Computed values

1. MgLa2VO6 (R-3): PET-OMat-S (machine-learned potential) unit cell volume (hexagonal axes) 368.6 Å³, number of atoms in the cell 30